Sr2Pt3ZnGa4 (space group P-4m2, no. 115) by r²SCAN → quadrupole coupling size (Zn) 2.71 MHz, highest NQR line (Zn) 0.813 MHz
C34H32Cl4CuN6O2 (space group P-1, no. 2) by r²SCAN+rVV10 → quadrupole coupling size (O) 11.8 MHz, highest NQR line (O) 3.18 MHz
Cs2ThBr8 (space group C2/m, no. 12) by r²SCAN+rVV10 → quadrupole coupling size (Th) 1111 MHz, highest NQR line (Th) 333 MHz
TlNiInBr6 (space group P312, no. 149) by r²SCAN+U+rVV10 → quadrupole coupling size (Br) 183 MHz, highest NQR line (Br) 95.4 MHz